Computed values

Formula & Symmetry & System & Functional & Remark & Result \\
\hline
CaAgAu2 & Pmmn & - & r²SCAN & - & EFG tensor eigenvalue Vzz for Ca 0.23 ×10²¹ V/m²; EFG asymmetry parameter η at the Ca site 0.40; unsigned quadrupole coupling constant (QCC) of Ca 0.226 MHz; max. NQR freq. (Ca) 0.048 MHz; EFG tensor eigenvalue Vzz for Ag 2.39 ×10²¹ V/m²; EFG asymmetry parameter η at the Ag site 0.36 \\
(112) InZnAgTe3 surface & Cm & terminated by InZnAgTe3 over InZnAgTe3, from the bulk band edges & r²SCAN+rVV10 & - & CBM depth below vacuum 4.24 eV \\
Mg6Sn2Si & Immm & holes & HSE06 + spin-orbit coupling & - & highest power factor normalised by the relaxation time at room temperature with a Seebeck coefficient of magnitude no less than 100 microvolts per K 8.6 ×10¹⁰ W/(m K² s) \\
MgB2GeN4 & I-42m & - & r²SCAN & - & cell volume per atom 8.5 Å^3/atom \\
Sn2PtRuTa2 & I-42d & Ga dopant on a Sn site (Ga_Sn), optimal growth conditions for forming the defect & r²SCAN with HSE06 band edges & - & E_f(q = 0, EF = E_VBM) 1.38 eV; E_f(q = -1, EF = E_VBM) 1.39 eV \\
Al6Ni4RuIr & I4mm & - & GGA-PBEsol & - & density of states N(E) averaged over approximately EF ± 0.4 eV 0.408 states/eV per atom; G_VRH 92.60 GPa; Young's modulus (Voigt–Reuss–Hill average) 239.1 GPa; stiffness matrix element C11 327.9 GPa; stiffness matrix element C12 85.92 GPa; stiffness matrix element C13 160.2 GPa \\
FeTeCl7 & P1 & under 2 GPa & DFT-LDA & - & magnetic moment per atom 0.56 μB per atom \\
InMnTa6 & Pm-3 & - & r²SCAN & - & formation enthalpy 0.03 eV/atom \\
Na5Pr4Ge4O16F & I-4 & - & r²SCAN & - & EFG tensor eigenvalue Vzz for Ge 3.54 ×10²¹ V/m²; EFG asymmetry parameter η at the Ge site 0.26; unsigned quadrupole coupling constant (QCC) of Ge 16.8 MHz; max. NQR freq. (Ge) 2.78 MHz; EFG tensor eigenvalue Vzz for F -3.78 ×10²¹ V/m²; EFG asymmetry parameter η at the F site 0.00 \\
Nb2Cs3AsSe11 & Cc & r2SCAN+rVV10 optimized structure & CAM-B3LYP & - & theoretical VBM–CBM gap 4.59 eV \\
Cu2Se2H & C2/m & - & r²SCAN+rVV10 & - & copper 3d density of states at the Fermi energy per eV per copper atom 0.48; hydrogen 1s density of states at the Fermi energy per eV per hydrogen atom 0.011; selenium 4p density of states at the Fermi energy per eV per selenium atom 0.63 \\
BaSc2Se4O12 & P-1 & - & r²SCAN & - & phonon frequency ω of the mode with the highest Raman intensity 882 1/cm; percentage contribution of the strongest mode to the total integrated Raman intensity 15; scattering efficiency per unit path length and solid angle of the strongest Raman peak 120 ×10⁻⁹ per cm per sr; total Raman efficiency S_tot 790 ×10⁻⁹ per cm per sr; average high-frequency dielectric constant ε∞ 3.34 \\
Ni8Ge & I4/mmm & - & r²SCAN & metallic, and in good metals electrons carry most of the heat & PBEsol Wiedemann-Franz electronic thermal conductivity κel at room temperature 150 W/m·K; Pugh's ratio B/G 2.34; longitudinal wave velocity 5.97 km/s; transverse speed of sound 3.12 km/s; average sound speed v_avg 3.49 km/s; Debye temperature θD 470 K; κL,min 1.4 W/m·K \\
BaNa16Rb2 & R3m & - & r²SCAN+rVV10 & - & bulk elastic modulus 6 GPa \\
LaPd3Ga4 & P4/mmm & - & r²SCAN & - & unsigned quadrupole coupling constant (QCC) of Ga 13.3 MHz; max. NQR freq. (Ga) 7.19 MHz \\
Cu2LaNaF8 & I422 & - & r²SCAN+U & - & largest magnetic moment from the spin density integrated over an atomic sphere 0.79 μB; energy of the lowest competing magnetic order relative to the lowest altermagnetic order -0.6 meV per magnetic atom \\
Zr3SiO8 & I-42m & - & r²SCAN & signs depend on the cell's orientation & second-order non-linear optical coefficient d14 3.81 pm/V \\
MoW2S6 & P3m1 & - & r²SCAN + spin-orbit coupling & The undoped crystal's own electrons and holes change the coefficient by 10 μV/K or more up to 10¹⁸ per cm³ at 900 K, and the second set's often at heavier doping and lower temperature too. Those values hang on the gap, and on giving electrons and holes the same relaxation time. r2SCAN usually makes a gap too narrow. HSE06 gives these bands a gap of 1.35 eV & Seebeck coefficient along a at zero doping and T = 600 K -165 μV K⁻¹; Seebeck coefficient along a at zero doping and T = 900 K -75 μV K⁻¹ \\
Nb2CaO6 & Pbam & electrons & HSE06 + spin-orbit coupling & - & S (900 K, doping 1e+18 cm⁻³) -644 μV K⁻¹; S (900 K, doping 1e+19 cm⁻³) -447 μV K⁻¹; S (900 K, doping 1e+20 cm⁻³) -254 μV K⁻¹; S (900 K, doping 1e+21 cm⁻³) -95 μV K⁻¹ \\
RuBaO4 & P2_1/c & neutral O monovacancy (V_O), 4e site (0.4, 0.23, 0.13), under O-rich conditions & r²SCAN & - & formation enthalpy 2.16 eV \\
Ga2PdMg2 & C2/m & - & r²SCAN & - & absorptive part of the interband relative permittivity at 0.5 eV 97; absorptive part of the interband relative permittivity at 0.75 eV 55; absorptive part of the interband relative permittivity at 1 eV 38; absorptive part of the interband relative permittivity at 1.25 eV 26; absorptive part of the interband relative permittivity at 1.5 eV 19; absorptive part of the interband relative permittivity at 2 eV 14 \\
AlCuP2Se6 & R3 & Br dopant on a Se site (Br_Se), 9b (0.01, 0.35, 0.15) & r²SCAN+rVV10 with HSE06 band edges & - & spectral width of the emission at room temperature (h⁺ capture, initial q = -1) 0.27 eV \\
Ti3Se2 & I4/mmm & - & HSE & - & theoretical VBM–CBM gap 0.00 eV \\
Ba2CaS3 & Immm & - & HSEsol & - & theoretical VBM–CBM gap 3.02 eV \\
Ag3Na2Cl8 & C2/m & - & r²SCAN+rVV10 & - & cell volume per atom 24.8 Å^3/atom \\
(10-10) PdMnS2 surface & R-3m & film thickness 4.5 Å & HISS & - & magnetic moment per atom 0.97 μB per atom \\
ScIn2GaN4 & C2/m & - & GGA-PBEsol & - & lowest q = 0 optical phonon frequency ν_opt (minus sign if imaginary) 95.47 1/cm \\
Nb3S4 & P6_3/m & 300 K & r²SCAN & - & frequency ω at which the normalized cumulative κL reaches 50% 79 1/cm; frequency ω at which the normalized cumulative κL reaches 90% 142 1/cm \\
Sn3ZnPt2Ca2 & Cm & - & r²SCAN & - & electronic density of states at the Fermi level N(EF) 0.30 per eV per atom \\
RbIO4 & I41/a & interstitial H & r²SCAN with HSE06 band edges & - & spectral width of the emission at room temperature (h⁺ capture, initial q = 0) 0.74 eV \\
BaAg2SiSe2Te2 & C2 & neutral Si vacancy, 32-atom cell, from the pure elements & PET-OMAD-S (machine-learned potential) & - & formation enthalpy 2.24 eV \\
Zn0.3125Cd0.5Mg0.1875S–Zn0.8125Cd0.1875Se heterointerface, strained to Zn0.8125Cd0.1875Se (001) & - & - & HSE06 + spin-orbit coupling & - & Ec(Zn0.8125Cd0.1875Se) - Ec(Zn0.3125Cd0.5Mg0.1875S) 0.103 eV; Ev(Zn0.3125Cd0.5Mg0.1875S) - Ev(Zn0.8125Cd0.1875Se) -0.749 eV; theoretical bandgap of Zn0.3125Cd0.5Mg0.1875S 2.716 eV; theoretical bandgap of Zn0.8125Cd0.1875Se 2.071 eV \\